Calculated properties

1. amorphous Hf0.81Ba0.19O1.81: r2SCAN+rVV10 (remark: a learned potential made the glass) density 8.373 g cm⁻³, E 111.652 GPa, cation coordination number (mean) 6.521, average bond length 2.268 angstrom, energy of formation -3.664 eV atom⁻¹
2. ordered In0.75Al0.25P (No. 121): r2SCAN density 4.23 g cm⁻³, E_hull (compound itself excluded from the hull) 3 meV per atom, cohesive energy 3.51 eV atom⁻¹
3. CaMgPH (No. 166): PBEsol density 2.210 g cm⁻³, ⟨dNN⟩ 2.259 angstrom, length of lattice vector a 4.181 angstrom, cell length c 28.70 angstrom, mean first-shell distance at the Mg site 1.903 angstrom
4. CaZnSiO4 (No. 62): r2SCAN density 3.82 g cm⁻³, E_hull (compound itself excluded from the hull) 25 meV per atom, cohesive energy 5.58 eV atom⁻¹
5. ScAgC (No. 123): r2SCAN density 6.24 g cm⁻³, E_hull (compound itself excluded from the hull) 44 meV per atom, cohesive energy 5.19 eV atom⁻¹, density of states at the Fermi level 0.30 per eV per atom
6. AgAl3Sb2Te2 (No. 115): r2SCAN+rVV10 density 4.80 g cm⁻³, E_hull (compound itself excluded from the hull) 16 meV per atom, cohesive energy 3.43 eV atom⁻¹
7. Ag2IrGa (No. 129): r2SCAN density 12.51 g cm⁻³, E_hull (compound itself excluded from the hull) 160 meV per atom, cohesive energy 3.99 eV atom⁻¹, density of states at the Fermi level 0.39 per eV per atom
8. NaSb (No. 14): r2SCAN density 4.03 g cm⁻³, E_hull (compound itself excluded from the hull) -29 meV per atom, cohesive energy 2.27 eV atom⁻¹; vs observed: density 4.03 g/cm³ (monoclinic, calculated from crystal structure)